* Ru6PtNi2 (P-3m1): HISS cell volume V (9 atoms) 115.7 Å³, volume per atom 12.85 Å³
* FeCo3 (#25): DFT-PBE unit cell volume (Z = 1) 44.27 Å³
* BaSrPBr (#160): DFT-r2SCAN unit-cell volume (hexagonal axes, Z = 3) 416.7 Å³, volume per atom 34.72 Å³
* Ni3Cu (#59): DFT-PBEsol volume of the conventional unit cell (8 atoms) 84.92 Å³
* Pr2SnS5 (#55): DFT-PBE unit cell volume (Z = 2) 361.6 Å³, volume per atom 22.60 Å³
* sulvanite Cu3NbSe4 (#215): SCAN volume of the unit cell 178.6 Å³, number of formula units Z 1
* NaAgPtCl6 (#149): DFT-PBEsol volume of the conventional unit cell (Z = 1) 223.9 Å³
* VCr2Co3Rh2 (#12): SevenNet-0 (machine-learned potential) conventional cell volume 194.2 Å³, number of atoms in the cell 16, volume per atom 12.13 Å³
* ZnBr2 (#142): rev-vdW-DF2 volume of the conventional unit cell 2787 Å³, number of formula units Z 32, volume per atom 29.03 Å³
* TaW2 (#69): DFT-PBEsol volume of the conventional unit cell 194.3 Å³, number of atoms in the cell 12
* Cd3PbSSeTe2 (Fmmm): PET-OMAD-S (machine-learned potential) unit cell volume 1637 Å³, number of atoms in the cell 64
* BaSrHf3S8 (Cm): MACE-MPA-0 (machine-learned potential) volume of the unit cell (26 atoms) 692.9 Å³
* Zr4Ta4CuAu3 (#107): r²SCAN+D3(BJ)-ATM volume of the unit cell (24 atoms) 447.1 Å³, volume per atom 18.63 Å³
* CaPdAu (#74): DFT-r2SCAN volume of the conventional unit cell (Z = 4) 238.6 Å³
* hcp Co (#194): DFT-PBEsol cell volume V 20.75 Å³, number of atoms in the cell 2, volume per atom 10.38 Å³
* Ti4WPd3 (#123): HISS unit cell volume 125.0 Å³, number of atoms in the cell 8
* BaPbWO6 (#149): DFT-r2SCAN cell volume 148.5 Å³, number of atoms in the cell 9, volume per atom 16.50 Å³
* In3S4 (C2/m): PET-OMat-S (machine-learned potential) cell volume (14 atoms) 334.6 Å³, volume per atom 23.90 Å³
* Sc2HfNiCu2Al3 (Amm2): DFT-r2SCAN cell volume (18 atoms) 289.5 Å³, volume per atom 16.08 Å³
* HfTe (I41md): LAK cell volume (8 atoms) 193.1 Å³
* NiAg3 (#123): DFT-PBEsol cell volume (4 atoms) 59.98 Å³
* C8H12P4 (#2): r²SCAN+rVV10 unit cell volume 296.1 Å³, number of formula units Z 1
* SrCuSn3 (#65): DFT-r2SCAN volume of the unit cell 522.2 Å³, number of formula units Z 4, volume per atom 26.11 Å³
* Pr3TlN (Pm-3m): DFT-r2SCAN cell volume (Z = 1) 130.8 Å³
* LiBeAs (#129): DFT-r2SCAN unit cell volume 86.52 Å³, number of atoms in the cell 6
* WO3 (#191): DFT-r2SCAN unit cell volume (Z = 1) 42.43 Å³
* Ag2Cu3Ge (#166): SG4 unit cell volume (hexagonal axes) 248.5 Å³, number of atoms in the cell 18
* TaNbCN (#160): DFT-PBE conventional cell volume (hexagonal axes) 133.5 Å³, number of atoms in the cell 12, volume per atom 11.13 Å³
* AuScTe3 (Pnma): r²SCAN+rVV10 unit-cell volume (Z = 4) 595.0 Å³
* Au4Ag2LiCd2 (#8): PET-OMAD-S (machine-learned potential) cell volume (18 atoms) 305.9 Å³
* ZrWV2C4 (#12): DFT-PBEsol conventional cell volume (16 atoms) 160.9 Å³
* bcc In: DFT-PBE unit-cell volume (2 atoms) 54.65 Å³